Computed values

With r2SCAN meta-GGA, we obtain for Hg2Cd4S3TeSe2 (#8) (-3.6% biaxial strain in the (001) plane, other dimensions held) a strain energy of 28.17 meV atom⁻¹ and an average of the two in-plane principal stresses (tension taken as positive) of -4.754 GPa.
With r2SCAN meta-GGA, we obtain for CrBaO4 (#88) (-1.5% uniaxial strain along [100]) a strain energy of 0.408 meV atom⁻¹ and a uniaxial normal stress (compression negative) of -0.458 GPa.